TASK gives AgInS2 [Pna21] a calculated TASK band gap indirectness (E$_{dir}$ − E$_g$) of 0.00 eV.

TASK predicts that Nb2Se9 [P-1] has a calculated TASK band gap indirectness (E$_{dir}$ − E$_g$) of 0.04 eV.

TASK gives monoclinic HfSe$_2$S [P2$_1$/m] a calculated TASK band gap indirectness (E$_{dir}$ − E$_g$) of 0.22 eV.